Simulation summary

Task: estimate the r2SCAN result for rhombohedral BaMg₄AgZn₂ [R3̄m, No. 166].
Answer: ⟨q_Bader⟩(Ba) 1.08 e, ⟨q_Bader⟩(Mg) 1.21 e, ⟨q_Bader⟩(Ag) -2.29 e and ⟨q_Bader⟩(Zn) -1.81 e